{"compound": "KNaBa2I6", "space_group": "R3", "method": "r2SCAN+rVV10", "average partial charge on potassium by Bader partitioning [e]": 0.82, "average partial charge on sodium by Bader partitioning [e]": 0.87, "average partial charge on barium by Bader partitioning [e]": 1.53, "average partial charge on iodine by Bader partitioning [e]": -0.79}
{"compound": "monoclinic AgAlBa", "space_group": "P2_1/c", "method": "r²SCAN", "average partial charge on barium by Bader partitioning [e]": 1.19, "average partial charge on silver by Bader partitioning [e]": -1.43, "average partial charge on aluminum by Bader partitioning [e]": 0.24}
{"compound": "trigonal Mg2P2Sr", "space_group": "P-3m1", "method": "r²SCAN", "average partial charge on strontium by Bader partitioning [e]": 1.45, "average partial charge on magnesium by Bader partitioning [e]": 1.61, "average partial charge on phosphorus by Bader partitioning [e]": -2.33}
{"compound": "tetragonal AsCu2La2O2Se", "space_group": "P4mm", "method": "r²SCAN", "average partial charge on lanthanum by Bader partitioning [e]": 2.02, "average partial charge on copper by Bader partitioning [e]": 0.28, "average partial charge on arsenic by Bader partitioning [e]": -0.87, "average partial charge on oxygen by Bader partitioning [e]": -1.34, "average partial charge on selenium by Bader partitioning [e]": -1.04}
{"compound": "tetragonal InSbSn2", "space_group": "I-42d", "method": "r2SCAN+rVV10", "average partial charge on indium by Bader partitioning [e]": 0.17, "average partial charge on tin by Bader partitioning [e]": 0.09, "average partial charge on antimony by Bader partitioning [e]": -0.35}
{"compound": "Cs2La2CeO6", "space_group": "C2/m", "method": "r²SCAN", "average partial charge on cesium by Bader partitioning [e]": 0.83, "average partial charge on lanthanum by Bader partitioning [e]": 2.08, "average partial charge on cerium by Bader partitioning [e]": 2.28, "average partial charge on oxygen by Bader partitioning [e]": -1.35}
{"compound": "orthorhombic Ag2Ca", "space_group": "Imma", "method": "r²SCAN", "average partial charge on calcium by Bader partitioning [e]": 1.40, "average partial charge on silver by Bader partitioning [e]": -0.70}
{"compound": "Zr4SnSiC2", "space_group": "P-6m2", "method": "r²SCAN", "average partial charge on zirconium by Bader partitioning [e]": 1.65, "average partial charge on tin by Bader partitioning [e]": -0.99, "average partial charge on silicon by Bader partitioning [e]": -1.24, "average partial charge on carbon by Bader partitioning [e]": -2.18}
{"compound": "triclinic CuPS5Ti", "space_group": "P-1", "method": "r2SCAN+rVV10", "average partial charge on copper by Bader partitioning [e]": 0.53, "average partial charge on titanium by Bader partitioning [e]": 1.81, "average partial charge on phosphorus by Bader partitioning [e]": 1.60, "average partial charge on sulfur by Bader partitioning [e]": -0.79}
{"compound": "orthorhombic Ac3CeN4", "space_group": "Pmn2_1", "method": "r²SCAN", "average partial charge on cerium by Bader partitioning [e]": 1.79, "average partial charge on actinium by Bader partitioning [e]": 1.91, "average partial charge on nitrogen by Bader partitioning [e]": -1.88}
{"compound": "triclinic C5H14Cl4N3Sb", "space_group": "P-1", "method": "r2SCAN+rVV10", "average partial charge on nitrogen by Bader partitioning [e]": -1.29, "average partial charge on hydrogen by Bader partitioning [e]": 0.12, "average partial charge on antimony by Bader partitioning [e]": 1.68, "average partial charge on carbon by Bader partitioning [e]": 0.61, "average partial charge on chlorine by Bader partitioning [e]": -0.63}
{"compound": "tetragonal Ca2Ga3InPt4", "space_group": "P-4m2", "method": "r²SCAN", "average partial charge on calcium by Bader partitioning [e]": 1.47, "average partial charge on platinum by Bader partitioning [e]": -1.21, "average partial charge on indium by Bader partitioning [e]": 0.59, "average partial charge on gallium by Bader partitioning [e]": 0.44}